First-principles data

At the r2SCAN level, RaNbO$_{3}$F [Cmc2$_{1}$, No. 36] shows a unit cell volume (Z = 4) of 394.6 Å³.
At the r2SCAN+rVV10 level, Pd2VTe6 [Pnnm] shows a unit cell volume (Z = 2) of 450.0 Å³ and a volume per atom of 25.00 Å³.
According to OFR2, AgGaTe2 [I-42d] has a unit cell volume (Z = 4) of 477.9 Å³.
At the r2SCAN level, VNiB [P-62m] shows a unit cell volume of 84.96 Å³, a number of atoms in the cell of 9 and a volume per atom of 9.440 Å³.
According to SevenNet-0 (machine-learned potential), NiAuCu2In2 [P3m1] has a unit cell volume (Z = 1) of 94.47 Å³.
According to PBEsol, NaFeP [P4/nmm] has a unit cell volume (6 atoms) of 94.82 Å³.
According to MACE-MPA-0 (machine-learned potential), PbSbAsO6 [P312] has a unit cell volume of 128.4 Å³ and a number of atoms in the cell of 9.
According to r2SCAN+D3(BJ), orthorhombic silicon(IV) sulfide has a unit cell volume of 289.7 Å³, a number of formula units Z of 4 and a volume per atom of 24.14 Å³.
At the TPSS level, wurtzite manganous oxide (remark: not the ground state) shows a unit cell volume (4 atoms) of 54.44 Å³.
According to MACE-MPA-0 (machine-learned potential), FeCo$_{2}$AlC [P4/mmm, No. 123] has a unit cell volume of 52.08 Å³, a number of formula units Z of 1 and a volume per atom of 10.42 Å³.
According to rev-vdW-DF2, Ti$_{2}$CCl$_{2}$ [R$\bar{3}$m, No. 166] has a unit cell volume (hexagonal axes) of 231.3 Å³ and a number of formula units Z of 3.
At the r2SCAN+U level, Mn(PO4)F [P21/c] shows a unit cell volume (56 atoms) of 642.3 Å³.